compound	symmetry	method	result
filled skutterudite NdFe4P12	-	r2SCAN+rVV10	unit cell volume (Z = 2) 469.2 Å³
Rb4Te3Se	Pm	GGA-PBEsol	unit cell volume (8 atoms) 293.5 Å³
TlIn2	P6/mmm	r²SCAN	unit cell volume 84.77 Å³; number of atoms in the cell 3
La5LuSb6	C2/m, no. 12	r²SCAN	unit cell volume (24 atoms) 818.2 Å³
Cu5Si3	I4/mmm, no. 139	r²SCAN	unit cell volume (Z = 2) 193.6 Å³
Hf2IrAl3	P63/mmc	r²SCAN	unit cell volume 199.3 Å³; number of atoms in the cell 12
Zn2PI	I-42d, no. 122	r²SCAN	unit cell volume (Z = 4) 411.2 Å³
strontium zirconium trioxide	Amm2, no. 38	CHGNet 0.3.0 (machine-learned potential)	unit cell volume (Z = 2) 148.9 Å³
Y4AuC2S	P-6m2, no. 187	r²SCAN	unit cell volume (Z = 1) 158.7 Å³; volume per atom 19.84 Å³
SrSn4Te5	Immm, no. 71	r2SCAN+rVV10	unit cell volume (20 atoms) 658.6 Å³; volume per atom 32.93 Å³
cesium hexafluoroiodate(V)	R-3, no. 148	GGA-PBEsol	unit cell volume (hexagonal axes, Z = 3) 458.8 Å³
Fr2SnI4	I4/mmm, no. 139	GGA-PBEsol	unit cell volume 722.5 Å³; number of formula units Z 2; volume per atom 51.60 Å³